| formula | space group | case | method | result |
|---|---|---|---|---|
| In5Ga3Te3Se5 | P1 | neutral Se vacancy (site 1 of 5), 32-atom cell | r²SCAN+D3(BJ) | average outward displacement of the defect's nearest neighbors -0.166 Å; maximum host-atom displacement 0.589 Å |
| orthorhombic Zr<sub>4</sub>AlN<sub>2</sub> | Cmcm | - | r2SCAN meta-GGA | shear modulus G 99.2 GPa; Young's modulus 249 GPa; Poisson ratio (ν) 0.25; calculated density 6.29 g/cm^3; bulk modulus −V(∂P/∂V) 168 GPa; universal anisotropy factor A<sub>U</sub> 0.30 |
| RbPb2NpCl8 | P2/m | - | r²SCAN+U | Np-projected spin moment magnitude from a calculation with spin-orbit coupling 3.57 μB; net spin magnetic moment including spin–orbit interaction 3.88 μB per formula unit |
| rhombohedral CaV(CO<sub>3</sub>)<sub>2</sub> | R-3 | T/K = 300 | r²SCAN+U | lattice contribution to the thermal conductivity along a within one grain of size 100 nm 5.8 W/m-K; lattice thermal conductivity κ<sub>L</sub> of an individual 100 nm crystallite along the b axis 5.8 W/m-K; κ<sub>L</sub> ∥ c (within one 100 nm grain) 4.7 W/m-K |